Computed values

Calculations on V2WO6 in P42/mnm with r2SCAN+U yield a mean on site force constant (V) of 286 N/m, a mean on site force constant (W) of 482 N/m and a mean on site force constant (O) of 218 N/m.
With DFT (r2SCAN), we obtain for LaSc2Ga3 in P4/mmm a shear modulus of 38.3 GPa, a Young's modulus of 97.8 GPa, a Poisson ratio of 0.28, a density of 5.74 g/cm³, a hydrostatic bulk modulus of 73.0 GPa and a universal anisotropy index of 2.2.
With hybrid DFT (HSE06), we obtain for a defect pair of a La vacancy defect and F at the O position in hexagonal La₂O₃ in P3̄m1 (remark: F_O–v_La can rearrange into a lower defect) a binding energy (positive if they attract) (Fermi level at mid-gap) of 0.62 eV and a binding energy (positive if they attract) (Fermi level at the conduction band's bottom) of 0.19 eV.
Calculations on Be₃MgSe₄ in P4̄3m (under biaxial strain of +3% in the (001) plane) with B1WC yield a computed band gap of 3.29 eV.